a-(Ta₂O₅)₀.₄₆(ZrO₂)₀.₅₄ by r²SCAN with HSE06's shift (remark: a learned potential made the glass) -> theoretical Tauc bandgap Eg 4.769 eV, optical constant n at 633 nm 2.139
a-(Al₂O₃)₀.₅₃₅(P₂O₅)₀.₂₁₉(SiO₂)₀.₂₄₆ by r²SCAN with HSE06's shift (remark: a learned potential made the glass) -> theoretical Tauc bandgap Eg 6.554 eV, optical constant n at 633 nm 1.565
amorphous Si79Sr14Ba7 oxynitride with 15% N by r²SCAN with HSE06's shift (remark: a learned potential made the glass) -> theoretical Tauc bandgap Eg 5.670 eV, optical constant n at 633 nm 1.623
a-As₂₆Se₇₄ (at.%) by r²SCAN with HSE06's shift (remark: a learned potential made the glass; this method failed a lab check: Tauc gap, between like materials) -> theoretical Tauc bandgap Eg 1.553 eV